Computed values

Pd3AgB (Pm-3m) / r²SCAN / unit cell volume: 71.85 Å³ / number of formula units Z: 1
LiMgFe4As4 (P4mm) / r²SCAN / conventional cell volume: 178.8 Å³ / number of formula units Z: 1
CaIr2P2 (P3221) / r²SCAN / cell volume: 267.4 Å³ / number of atoms in the cell: 15
K2Ca2AsBi (P4mm) / GGA-PBEsol / unit cell volume: 216.4 Å³ / number of formula units Z: 1
Rb2CuCl4 (rubidium tetrachlorocuprate) (Cmce) / rVV10 / cell volume: 788.2 Å³ / number of formula units Z: 4
Pt2AgZn2 (P4/mbm) / r²SCAN / unit-cell volume (10 atoms): 155.1 Å³
reidite-type hafnium silicate / r²SCAN / volume of the conventional unit cell: 233.0 Å³ / number of formula units Z: 4
LaAuZnSb2 (P3m1) / DFT-LDA / volume of the conventional unit cell (Z = 1): 130.8 Å³
Ti4ZnBi2 (I4/mcm) / r²SCAN / unit cell volume: 567.0 Å³ / number of formula units Z: 4 / volume per atom: 20.25 Å³
Al2Cu (P-3m1) / PET-OMat-S (machine-learned potential) / volume of the conventional unit cell: 43.96 Å³ / number of atoms in the cell: 3 / volume per atom: 14.65 Å³
ScCoSi (P4/nmm) / r²SCAN / unit cell volume: 90.36 Å³ / number of atoms in the cell: 6 / volume per atom: 15.06 Å³
Ta3TiW2C3 (P3m1) / HSE / volume of the unit cell (9 atoms): 117.8 Å³ / volume per atom: 13.09 Å³
Na2FeVO4 (C2/m) / GGA-PBE / volume of the conventional unit cell (16 atoms): 171.0 Å³
hexagonal dicobalt germanide / r²SCAN / unit cell volume (Z = 2): 69.06 Å³
Cu5Sn (P2/m) / HSE / unit cell volume: 81.61 Å³ / number of formula units Z: 1 / volume per atom: 13.60 Å³
PdCoSe2 (R-3m) / GGA-PBEsol / unit cell volume (hexagonal axes, 12 atoms): 211.2 Å³
ordered Ga0.5InAl0.5O3 (R3) / GGA-PBEsol / conventional cell volume (hexagonal axes, 30 atoms): 325.4 Å³ / volume per atom: 10.85 Å³
Si2SeS3 (C2) / GGA-PBEsol / unit cell volume: 271.7 Å³ / number of formula units Z: 2 / volume per atom: 22.64 Å³
MnPt3Sb8 (R-3) / GGA-PBEsol (remark: not the ground state) / unit cell volume (hexagonal axes): 805.5 Å³ / number of atoms in the cell: 36
BN (P63/mmc) / non-SCC DFTB (tight binding) / unit cell volume: 29.83 Å³ / number of formula units Z: 2 / volume per atom: 7.456 Å³
MgCd2Hg2Te5 (Imm2) / DFT-LDA / cell volume V: 672.4 Å³ / number of formula units Z: 2
CoNiSi4 (C2/m) / GGA-PBE / unit cell volume: 313.5 Å³ / number of atoms in the cell: 24
Sc3InGaN5 (Imm2) / r²SCAN / unit-cell volume: 225.3 Å³ / number of formula units Z: 2 / volume per atom: 11.27 Å³
LaAl3 (Pmmn) / SOGGA / unit-cell volume (Z = 2): 170.5 Å³